First-principles data

When InLiCs₂P₂ (Ibam, no. 72) is calculated with r²SCAN+rVV10, the Bader volume averaged over Cs sites is 37.1 Å3, the Bader volume averaged over Li sites is 4.1 Å3, the Bader volume averaged over In sites is 19.9 Å3 and the Bader volume averaged over P sites is 37.0 Å3.